Computed values

With SCAN, we obtain for layered hexagonal ScN a cell volume V of 53.39 Å³ and a number of formula units Z of 2.
With r2SCAN+U, we obtain for trigonal RbVMoCl6 (space group P3m1) a unit cell volume (9 atoms) of 269.8 Å³.
Calculations on Ta (space group Im-3m) with DFT (PBE) yield a unit cell volume (2 atoms) of 36.61 Å³.
With r2SCAN+U, we obtain for double perovskite La2MnTiO6 a volume of the conventional unit cell (20 atoms) of 255.8 Å³.
With MACE-MPA-0 (machine-learned potential), we obtain for rhombohedral ScBi2GaO6 (space group R-3) a unit cell volume (hexagonal axes, Z = 3) of 401.8 Å³.
With r2SCAN+rVV10, we obtain for FrGa3I8 (space group C2/m) a conventional cell volume (Z = 2) of 1095 Å³.
With r2SCAN+U, we obtain for orthorhombic CdNiPt2O6 (space group Cmmm) a unit cell volume of 223.8 Å³ and a number of atoms in the cell of 20.
Calculations on rhombohedral Ba2CoB6O12 (space group R-3) with r2SCAN+U yield a unit cell volume (hexagonal axes) of 722.6 Å³, a number of atoms in the cell of 63 and a volume per atom of 11.47 Å³.
Calculations on NaLaOsH6 (space group F-43m) with DFT (PBEsol) yield a cell volume V of 383.1 Å³, a number of formula units Z of 4 and a volume per atom of 10.64 Å³.
With r2SCAN meta-GGA, we obtain for Pt3Ge (space group P4/mbm) a unit cell volume (8 atoms) of 122.2 Å³ and a volume per atom of 15.27 Å³.
Calculations on TiPdP (space group P-62m) with HSE06 hybrid DFT yield a cell volume V of 127.9 Å³ and a number of formula units Z of 3.
Calculations on tetragonal HfMn2AsP (space group P4/nmm) with MACE-MPA-0 (machine-learned potential) yield a unit cell volume (Z = 2) of 142.5 Å³.